Computed values

PET-OMAD-S (machine-learned potential) gives triclinic Au8ZnAl2 (P-1) a unit cell volume (Z = 1) of 182.9 Å³.
r2SCAN meta-GGA gives tetragonal Ba5Nb2O9 (I4/mmm) a unit cell volume of 538.6 Å³, a number of atoms in the cell of 32 and a volume per atom of 16.83 Å³.
r2SCAN meta-GGA gives triclinic CuSn(SO4)2 (P-1) a unit cell volume (12 atoms) of 142.6 Å³ and a volume per atom of 11.88 Å³.
HISS predicts that orthorhombic Hf3PAs (Cmcm) has a unit cell volume (20 atoms) of 385.0 Å³.
r2SCAN meta-GGA gives monoclinic BaAgBiSeS2 (Pm) a unit cell volume (12 atoms) of 329.8 Å³ and a volume per atom of 27.49 Å³.
HSE06 hybrid DFT predicts that Li2MgGe (F-43m) has a unit cell volume of 262.4 Å³ and a number of formula units Z of 4.
r2SCAN+rVV10 predicts that trigonal SiGeS2Se2 (P-3m1) has a unit cell volume of 123.9 Å³ and a number of formula units Z of 1.
DFT (PBEsol) gives Hf2Ge (I4/mcm) a unit cell volume of 225.4 Å³ and a number of atoms in the cell of 12.
r2SCAN meta-GGA predicts that PbInS2 (R-3m) has a unit cell volume (hexagonal axes) of 290.8 Å³ and a number of formula units Z of 3.
MS1 predicts that orthorhombic TiNb2C2 (Immm) has a unit cell volume (Z = 2) of 128.7 Å³.
SevenNet-0 (machine-learned potential) predicts that hexagonal zirconium digermanide (P6_222) has a unit cell volume (Z = 3) of 164.0 Å³ and a volume per atom of 18.22 Å³.
MACE-MPA-0+D3(BJ) (machine-learned potential) gives K2PtBr4 (P4/mmm) a unit cell volume of 239.9 Å³ and a number of formula units Z of 1.
DFT (PBEsol) predicts that orthorhombic indium monobromide (Cmcm) has a unit cell volume (8 atoms) of 241.7 Å³ and a volume per atom of 30.21 Å³.
DFT (PBEsol) gives rock-salt argentous fluoride (Fm-3m) a unit cell volume of 116.8 Å³ and a number of formula units Z of 4.
r2SCAN meta-GGA gives triclinic NaAgI6 (P-1) a unit cell volume (8 atoms) of 357.5 Å³ and a volume per atom of 44.69 Å³.
HSE06 hybrid DFT predicts that tetragonal Sr2InO3F (P4/nmm) has a unit cell volume (Z = 2) of 220.5 Å³ and a volume per atom of 15.75 Å³.
HISS predicts that orthorhombic AgAuCuVTe4 (P222) has a unit cell volume of 244.5 Å³ and a number of atoms in the cell of 8.
DFT (PBEsol) predicts that cubic Bi2Pb2O7 (Fd-3m) has a unit cell volume (Z = 8) of 1287 Å³ and a volume per atom of 14.62 Å³.
HISS+SOC predicts that monoclinic CsRb2AuC4N4 (Cc) (remark: doubtful: the cell isn't fully relaxed) has a unit cell volume (48 atoms) of 1138 Å³.
DFT (PBEsol) gives Hf2Cu2GeSiAs2 (P-4m2) a unit cell volume (8 atoms) of 125.7 Å³ and a volume per atom of 15.71 Å³.
GFN1-xTB (tight binding) gives trigonal GaAl2P3 (P31m) a unit cell volume of 261.0 Å³ and a number of atoms in the cell of 12.
r2SCAN meta-GGA predicts that B2 caesium hydride has a unit cell volume of 55.48 Å³, a number of atoms in the cell of 2 and a volume per atom of 27.74 Å³.
r2SCAN+rVV10 gives tetragonal Ba4Zn3Bi8 (P-4m2) a unit cell volume of 499.2 Å³ and a number of atoms in the cell of 15.
PET-OMAD-S+D3(BJ) (machine-learned potential) gives orthorhombic TaNbN2 (Imm2) a unit cell volume of 83.40 Å³ and a number of formula units Z of 2.